When CsMnInCl6 [P312] is calculated with r²SCAN+U+rVV10, the electron density of states mass is 0.62 m_e, the effective density of conduction states at 300 K is 1.2e+19 per cm³, the distance to the next conduction band of its spin is 1.45 eV, the distance to the conduction bottom of the other spin is 0.12 eV, the hole mass is 11 m_e and the hole density of states mass is 9.0 m_e.

We ran DFT (r2SCAN) on KEu(SO4)2·H2O [P21/c] and found that its electron density of states mass is 13 m_e, its effective density of conduction states at 300 K is 1.2e+21 per cm³, its distance to the next conduction band of its spin is 0.00 eV, its distance to the conduction bottom of the other spin is 3.95 eV, its hole mass is 16 m_e and its hole density of states mass is 7.0 m_e.

We ran r²SCAN+rVV10 on C21H16N2O [Cc] and found that its electron density of states mass is 6.2 m_e, its effective density of conduction states at 300 K is 3.8e+20 per cm³, its distance to the next conduction band is 0.00 eV, its hole mass is 3.0 m_e, its hole density of states mass is 5.5 m_e and its effective density of valence states at 300 K is 3.2e+20 per cm³.

When C18H13NO4 [P-1] is calculated with r²SCAN+rVV10, the electron density of states mass is 5.5 m_e, the effective density of conduction states at 300 K is 3.2e+20 per cm³, the distance to the next conduction band is 0.15 eV, the hole mass is 23 m_e, the hole density of states mass is 15 m_e and the effective density of valence states at 300 K is 1.4e+21 per cm³.

We ran r²SCAN+U on PbFe(SeO4)2 [C2/m] and found that its electron density of states mass is 0.63 m_e, its effective density of conduction states at 300 K is 1.2e+19 per cm³, its distance to the next conduction band of its spin is 0.52 eV, its hole mass is 18 m_e, its hole density of states mass is 15 m_e and its effective density of valence states at 300 K is 1.5e+21 per cm³.

When Mn3Fe(PO4)4 [Cm] is calculated with r²SCAN+U, the electron density of states mass is 4.4 m_e, the effective density of conduction states at 300 K is 2.3e+20 per cm³, the distance to the next conduction band of its spin is 0.25 eV, the distance to the conduction bottom of the other spin is 0.00 eV, the hole mass is 2.0 m_e and the hole density of states mass is 3.5 m_e.

When Cs4AcO4 [C2/m] is calculated with r²SCAN+rVV10, the electron density of states mass is 6.2 m_e, the effective density of conduction states at 300 K is 3.9e+20 per cm³, the distance to the next conduction band of its spin is 1.99 eV, the hole mass is 4.8 m_e, the hole density of states mass is 6.0 m_e and the effective density of valence states at 300 K is 3.7e+20 per cm³.

When CeAuBr6 [C2/m] is calculated with r²SCAN+rVV10, the electron density of states mass is 5.1 m_e, the effective density of conduction states at 300 K is 2.9e+20 per cm³, the distance to the next conduction band of its spin is 0.03 eV, the hole mass is 1.8 m_e, the hole density of states mass is 3.2 m_e and the effective density of valence states at 300 K is 1.5e+20 per cm³.

When Mg2Se3O8 [C2/c] is calculated with DFT (r2SCAN), the electron density of states mass is 4.6 m_e, the effective density of conduction states at 300 K is 2.5e+20 per cm³, the distance to the next conduction band is 0.40 eV, the hole mass is 5.6 m_e, the hole density of states mass is 9.2 m_e and the effective density of valence states at 300 K is 7e+20 per cm³.

When CsRb5H6 [C2/m] is calculated with r²SCAN+rVV10, the electron density of states mass is 0.84 m_e, the effective density of conduction states at 300 K is 1.9e+19 per cm³, the distance to the next conduction band is 0.69 eV, the hole mass is 1.0 m_e, the hole density of states mass is 2.9 m_e and the effective density of valence states at 300 K is 1.2e+20 per cm³.

When Mn2TiSnO6 [R3] is calculated with r²SCAN+U, the electron density of states mass is 2.4 m_e, the effective density of conduction states at 300 K is 9.4e+19 per cm³, the distance to the next conduction band of its spin is 0.37 eV, the distance to the conduction bottom of the other spin is 0.03 eV, the hole mass is 4.0 m_e and the hole density of states mass is 3.7 m_e.

When Sr2Fe2As2N [C2/m] is calculated with DFT (r2SCAN), the electron density of states mass is 1.8 m_e, the effective density of conduction states at 300 K is 5.9e+19 per cm³, the distance to the next conduction band of its spin is 0.24 eV, the hole mass is 1.7 m_e, the hole density of states mass is 4.4 m_e and the effective density of valence states at 300 K is 2.3e+20 per cm³.

When (NH4)2Ge7O15 [C2/c] is calculated with DFT (r2SCAN), the electron density of states mass is 0.42 m_e, the effective density of conduction states at 300 K is 6.9e+18 per cm³, the distance to the next conduction band is 0.75 eV, the hole mass is 8.5 m_e, the hole density of states mass is 7.9 m_e and the effective density of valence states at 300 K is 5.5e+20 per cm³.

When NaPuWO4(SeO4) [I-4] is calculated with DFT (r2SCAN), the electron density of states mass is 1.8 m_e, the effective density of conduction states at 300 K is 6e+19 per cm³, the distance to the next conduction band of its spin is 0.21 eV, the distance to the conduction bottom of the other spin is 0.87 eV, the hole mass is 24 m_e and the hole density of states mass is 13 m_e.

When C14H13BrO4 [P-1] is calculated with r²SCAN+rVV10, the electron density of states mass is 6.6 m_e, the effective density of conduction states at 300 K is 4.3e+20 per cm³, the distance to the next conduction band is 0.07 eV, the hole mass is 7.1 m_e, the hole density of states mass is 8.9 m_e and the effective density of valence states at 300 K is 6.7e+20 per cm³.

When Cs2Li2TiSe4 [C222] is calculated with r²SCAN+rVV10, the electron density of states mass is 2.4 m_e, the effective density of conduction states at 300 K is 9.5e+19 per cm³, the distance to the next conduction band is 0.05 eV, the hole mass is 1.1 m_e, the hole density of states mass is 1.1 m_e and the effective density of valence states at 300 K is 2.7e+19 per cm³.

When Na3Ca2TaO6 [C2/m] is calculated with DFT (r2SCAN), the electron density of states mass is 1.3 m_e, the effective density of conduction states at 300 K is 3.6e+19 per cm³, the distance to the next conduction band is 0.46 eV, the hole mass is 4.4 m_e, the hole density of states mass is 13 m_e and the effective density of valence states at 300 K is 1.1e+21 per cm³.

We ran DFT (r2SCAN) on Er2SiO4Se [Pbcm] and found that its electron density of states mass is 3.5 m_e, its effective density of conduction states at 300 K is 1.6e+20 per cm³, its distance to the next conduction band is 0.00 eV, its hole mass is 0.92 m_e, its hole density of states mass is 3.9 m_e and its effective density of valence states at 300 K is 1.9e+20 per cm³.